NaEuAlH6 (F-43m) by r2SCAN → main component Vzz of the EFG tensor at Na 0.00 ×10²¹ V/m², main component Vzz of the EFG tensor at Eu 0.00 ×10²¹ V/m², main component Vzz of the EFG tensor at Al 0.00 ×10²¹ V/m², main component Vzz of the EFG tensor at H 0.45 ×10²¹ V/m², asymmetry parameter of the electric field gradient at H 0.44, magnitude of the H quadrupole coupling constant 0.031 MHz
BaNiN3 (C2/m, no. 12) by r2SCAN → static dielectric constant 11.5
Cs2PbNiBr6 (Fm-3m, no. 225) by r2SCAN+U+rVV10 → magnetization M 0.00 μB per atom
CaLa2YFe (P4/mmm, no. 123) by r2SCAN → number of electrons per f.u. not assigned to any atom 0.12
ZrRhCu2 (I4/mmm, no. 139), (1 1 2) surface by the study of adsorption in HSE06 (starting from r2SCAN's structures) → adsorption energy E_ads of H at the HSE06 level -0.754 eV
Pd3CuGa2 (P4/mmm, no. 123) by HSE06 → lowest optical phonon frequency at Γ (imaginary shown as negative) 65.58 cm⁻¹
K4Li2TiGe4O13 (P4nc, no. 104) by r2SCAN → B/G ratio 1.62, speed of longitudinal sound waves 5.19 km/s, sound velocity vT (shear mode) 3.02 km/s, Debye-averaged speed of sound 3.35 km/s, Debye characteristic temperature 409 K, κph,min 1.1 W/mK
a-Ti0.47Si0.31Nb0.22Ox by r2SCAN+rVV10 (remark: a learned potential made the glass) → Cahill-Watson-Pohl minimum thermal conductivity at T = 300 K 0.99 W/mK, Cahill-Pohl minimum thermal conductivity at high temperature 1.1 W/mK, longitudinal sound velocity 5.32 km/s, shear wave velocity 3.01 km/s
CrCo2 (P21/m, no. 11) by PBEsol+DMFT → max. long-lived d moment (PM state) 0.212 μB, instantaneous d-shell moment (maximum over sites) 2.026 μB, QP mass enhancement 1.459
Y2TiFe3Ge4 (C222, no. 21) by MACE-MPA-0 (machine-learned potential) → cell volume per atom 16.8 A^3/atom
C15 NbCr2, Cd_Cr, sublattice concentration 1/16 by PBEsol → density of electronic states g(E) within roughly 0.4 eV on either side of the Fermi level 0.994 states/eV per atom
MgRh3B (Pm-3m, no. 221) by r2SCAN → ε1 at 633 nm 7.1, Im(ε) at 633 nm 33
K3Zn2Cl2F5 (I4/mmm, no. 139) by r2SCAN → nearest-neighbour Zn–F distance 1.99 angstrom, nearest-neighbour Zn–Cl distance 2.38 angstrom, nearest-neighbour K–F distance 2.81 angstrom
Ag3Ni3PtO8 (C2/m, no. 12) by r2SCAN+U → plasma frequency 1.78 eV, square root of the mean-square Fermi velocity 2.54 ×10⁵ m/s, ρ0λ product 41.1 ×10⁻¹⁶ Ω m², lowest plasma frequency ωp 1.55 eV, highest plasma frequency ωp in any direction 1.94 eV, resistivity × MFP along the best axis 36.3 ×10⁻¹⁶ Ω m²
Y5NiRu4 (P4/mmm) by r2SCAN → spectral extent of optical hyperbolicity 0.00 eV, mean ε2 over 800–2500 nm (interband only, no Drude term) 24
Ti6Ge5 (Ibam, no. 72), (1 0 0) surface by r2SCAN → work function φ 4.45 eV